First-principles data

r2SCAN predicts that Tl2Ba2Mg11Sb2F34 in P-1, #2 has a calculated density of 4.50 g/cm³, an energy relative to competing phases of 83 meV per atom and an E_coh per atom of 4.67 eV atom⁻¹.
r2SCAN predicts that PtNiGe2 in Pmc2_1, #26 has a calculated density of 11.15 g/cm³, a ⟨dNN⟩ of 2.397 Å, a cell length a of 3.570 Å, a unit-cell edge length b of 6.026 Å, a c of 5.523 Å and an average Pt-site bond length (10 nearest neighbors) of 2.709 Å.